First-principles data

We ran HSE on Ba₂PtGe in R3m and found that its calculated VBM–CBM gap is 0.00 eV.
We ran r²SCAN on Ca₂La₃Pd₂ in C2/m (remark: metallic, and in good metals electrons carry most of the heat) and found that its ratio of bulk to shear moduli (K/G) is 2.01, its speed of sound (longitudinal) is 3.21 km/s, its transverse acoustic velocity is 1.75 km/s, its average elastic wave velocity vm is 1.96 km/s, its ΘD is 184 K and its κ_min is 0.37 W/m·K.
When ordered Mg₀.₄Cd₀.₂Zn₀.₄S in I-4m2 is calculated with r²SCAN, the high-frequency dielectric constant ε∞ (r2SCAN) is 4.70.
When Na₂MnGe₂Se₆ in I4/mcm is calculated with r2SCAN+rVV10, the density of states effective mass for electrons is 0.71 m_0, the effective density of states at the conduction band edge at 300 K is 1.5e+19 cm⁻³, the E(next same-spin CB) − E(lowest CB) is 0.00 eV, the effective hole mass is 1.8 m_0, the hole DOS mass mdh is 4.5 m_0 and the effective density of states in the valence band at 300 K is 2.4e+20 cm⁻³.
When dibarium nitride in R-3m is calculated with r2SCAN+D3(BJ), the mass per unit volume is 4.600 g/cm3, the mean nearest-neighbor separation is 2.741 angstrom, the unit-cell parameter a is 3.985 angstrom, the cell parameter along the c axis is 22.73 angstrom and the mean Ba-site bond distance (CN = 3) is 2.741 angstrom. When Ba2N (R-3m) is measured, a = 4.029, c = 22.425 Å (293 K).
We ran HSEsol on Ca2ScBiO6 in Fm-3m (on the lattice of Sr2ScBiO6) and found that its calculated VBM–CBM gap is 4.01 eV.
We ran GGA-PBEsol on LaAgMg5 in P4/mmm and found that its incompressibility is 41 GPa.
When WTa₃C₄ in Amm2 is calculated with HSE, the lowest optical phonon frequency at Γ (imaginary shown as negative) is 92.99 1/cm.